{"compound": "BCo3Hf", "space_group": "No. 127", "method": "r2SCAN", "conventional cell volume [Å³]": 224.4, "number of atoms in the cell": 20}
{"compound": "Pb3SnSSe3", "space_group": "Cm", "method": "r2SCAN", "conventional cell volume (Z = 2) [Å³]": 456.0}
{"compound": "Ti3CoPt2Si3", "space_group": "P3m1", "method": "PBEsol", "conventional cell volume [Å³]": 144.3, "number of formula units Z": 1, "volume per atom [Å³]": 16.03}
{"compound": "La2Ni4Sn3Sb", "space_group": "P-4m2", "method": "r2SCAN", "conventional cell volume (Z = 1) [Å³]": 203.4, "volume per atom [Å³]": 20.34}
{"compound": "GeIr2Pt2Si3", "space_group": "No. 6", "method": "PBEsol", "conventional cell volume (8 atoms) [Å³]": 119.6}
{"compound": "F6NiTe", "space_group": "No. 148", "method": "r²SCAN+U", "conventional cell volume (hexagonal axes, Z = 3) [Å³]": 335.5}
{"compound": "Tm2S3", "space_group": "Pnma", "method": "r2SCAN", "conventional cell volume [Å³]": 412.0, "number of atoms in the cell": 20}
{"compound": "Ca2Ni2O5", "space_group": "No. 123", "method": "r2SCAN", "conventional cell volume [Å³]": 99.25, "number of atoms in the cell": 9, "volume per atom [Å³]": 11.03}
{"compound": "Cu8ScSi8U3", "space_group": "No. 107", "method": "PET-OMat-S (machine-learned potential)", "conventional cell volume (40 atoms) [Å³]": 621.6}
{"compound": "BTi2", "space_group": "No. 12", "method": "optB88-vdW", "conventional cell volume [Å³]": 156.2, "number of atoms in the cell": 12, "volume per atom [Å³]": 13.02}
{"compound": "NiPtSi2", "space_group": "No. 31", "method": "LDA", "conventional cell volume [Å³]": 105.8, "number of formula units Z": 2}
{"compound": "O4TiZr", "space_group": "No. 186", "method": "PET-OMat-S (machine-learned potential)", "conventional cell volume (12 atoms) [Å³]": 334.7}
{"compound": "Cs2F6Pb", "space_group": "No. 164", "method": "r2SCAN", "conventional cell volume [Å³]": 179.0, "number of formula units Z": 1, "volume per atom [Å³]": 19.89}
{"compound": "AuBr4Tl", "space_group": "No. 12", "method": "rVV10", "conventional cell volume [Å³]": 396.2, "number of formula units Z": 2}
{"compound": "TeZn", "space_group": "No. 194", "method": "PBEsol", "conventional cell volume (Z = 2) [Å³]": 91.54, "volume per atom [Å³]": 22.88}
{"compound": "CaMnO2", "space_group": "No. 227", "method": "r²SCAN+U", "conventional cell volume [Å³]": 787.2, "number of formula units Z": 16, "volume per atom [Å³]": 12.30}
{"compound": "AgTe2Tm", "space_group": "No. 166", "method": "HSEsol", "conventional cell volume (hexagonal axes, 12 atoms) [Å³]": 330.4, "volume per atom [Å³]": 27.53}
{"compound": "O6OsPb2Sc", "space_group": "No. 12", "method": "r²SCAN+rVV10", "conventional cell volume [Å³]": 257.6, "number of formula units Z": 2}
{"compound": "GaGe3Ni4", "space_group": "No. 26", "method": "r2SCAN", "conventional cell volume (16 atoms) [Å³]": 211.7}
{"compound": "AsGeMgSb", "space_group": "No. 24", "method": "PET-OMat-S+D3(BJ) (machine-learned potential)", "conventional cell volume [Å³]": 441.9, "number of atoms in the cell": 16}
{"compound": "Si2Y3", "space_group": "No. 166", "method": "optB88-vdW", "conventional cell volume (hexagonal axes) [Å³]": 424.2, "number of atoms in the cell": 15}
{"compound": "chalcopyrite AuInTe2", "method": "optB88-vdW", "conventional cell volume [Å³]": 560.8, "number of atoms in the cell": 16}
{"compound": "HgS3SeZn3", "space_group": "No. 6", "method": "Stillinger-Weber (force field)", "conventional cell volume [Å³]": 175.1, "number of formula units Z": 1, "volume per atom [Å³]": 21.88}
{"compound": "Mg4Te5Zn", "space_group": "No. 119", "method": "r2SCAN", "conventional cell volume [Å³]": 653.1, "number of formula units Z": 2}